Simulation summary

HSE06 hybrid DFT predicts that Ca8AgPd3 [P422] has a volume of the unit cell of 350.9 Å³ and a number of atoms in the cell of 12.

MACE-MPA-0 (machine-learned potential) predicts that Sn₅Ge₂C₃ [R3m] has a cell volume V (hexagonal axes, Z = 3) of 636.3 Å³.